Calculated properties

PET-OMAD-S (machine-learned potential) gives SrNbNO₂ in I4cm, tetragonal a unit cell volume of 262.4 Å³ and a number of atoms in the cell of 20.
MS-B86bl predicts that Ru₃Sb in P6₃/mmc, hexagonal has a unit cell volume (8 atoms) of 119.9 Å³.
GGA-PBEsol predicts that ordered Mg₀.₄Zn₀.₆O in R3m, rhombohedral has a unit cell volume (hexagonal axes, 30 atoms) of 356.1 Å³ and a volume per atom of 11.87 Å³.
r2SCAN+rVV10 predicts that PbTeSe₃ in P2₁/c, monoclinic has a unit cell volume (20 atoms) of 599.4 Å³ and a volume per atom of 29.97 Å³.
GGA-PBEsol gives NiCuAl₃ in P3m1, trigonal a unit cell volume (Z = 1) of 69.81 Å³.
r²SCAN gives rock-salt BaS in Fm-3m a unit cell volume (8 atoms) of 265.0 Å³.
MACE-MPA-0 (machine-learned potential) gives Sn₃PbSi₄C₅Ge₃ in Pm, monoclinic a unit cell volume (Z = 1) of 279.4 Å³.
GGA-PBEsol predicts that Zn3P2 in Ia-3 has a unit cell volume (Z = 16) of 1433 Å³ and a volume per atom of 17.91 Å³.
HSE gives potassium tellurate(VI) (K₂TeO₄) in I4/mmm, tetragonal a unit cell volume of 208.7 Å³, a number of formula units Z of 2 and a volume per atom of 14.91 Å³.
GGA-PBEsol predicts that LuRuB in P-62m, hexagonal has a unit cell volume of 123.1 Å³ and a number of atoms in the cell of 9.
PBE+U predicts that Ag₂CoGe₂O₆ in Fdd2, orthorhombic has a unit cell volume (88 atoms) of 1324 Å³.
r²SCAN gives ThFeC₂ in Cc, monoclinic a unit cell volume of 212.2 Å³ and a number of atoms in the cell of 16.